First-principles data

Within HISS, Cu2GeS3TeZn in Cm, no. 8 (remark: doubtful: it includes the strain energy of another functional's geometry) is found to have an energy of mixing from Cu2ZnGeTe4 and Cu2ZnGeS4 in the I-42m structure of 39.48 meV/atom.